With r²SCAN, we obtain for Rh2Co3 (Fmmm, orthorhombic) a net spin moment of 1.46 Bohr magnetons per atom.

With r²SCAN, we obtain for Dy4B6O15 (C2/c, monoclinic) (at T = 300 K) a wavenumber below which vibrational modes carry 50% of the heat current of 63 cm^-1 and a wavenumber below which vibrational modes carry 90% of the heat current of 299 cm^-1.

With r²SCAN, we obtain for KHo(CO3)2 (C2/c, monoclinic) a modulus of rigidity (G) of 28.3 GPa, a tensile modulus of 74.3 GPa, a Poisson ratio of 0.31, a volumetric mass density of 4.19 g/cm³, a bulk modulus of 60.4 GPa and a universal anisotropy index (5G_V/G_R + K_V/K_R − 6) of 4.2.

Calculations on Ca2RuZnN (P4/mmm, tetragonal) with r²SCAN yield a small-sphere absorption in water over the 400–700 nm range of 26 μm²/μm³ and a small-sphere absorption in water over the 700–1350 nm range of 6.1 μm²/μm³.

Calculations on (N2H5)4(P4O12) (P-1, triclinic) with HSE yield a calculated smallest direct gap of 6.99 eV and a calculated E_gap with SO coupling of 6.94 eV.

Calculations on Pnma GeSe(001) on Pnma MoO3(100) with r2SCAN+rVV10 with HSE06 band edges yield a valence band offset of GeSe with respect to MoO3 of 3.10 eV and a conduction band offset of GeSe with respect to MoO3 of 1.23 eV.

Calculations on barium disulfide (I4/mcm, tetragonal) with r2SCAN+rVV10 yield a first-order pressure coefficient of the electronic gap of -27.8 meV/GPa, a calculated ∂E_g/∂(ln V) of 1.36 eV, a calculated V(∂E_g^dir/∂V) of 0.90 eV and a bulk modulus of 48.8 GPa.

With r2SCAN with HSE06 band edges, we obtain for a zirconium digermanide contact on aluminum phosphide (110) (remark: this method failed a lab check: a barrier's change between two contacts on one III–V crystal; this method failed a lab check: a barrier's change between two nitrides or other such compounds on Si or Ge) an n-type barrier height of 0.70 eV and a p-type barrier height of 1.56 eV.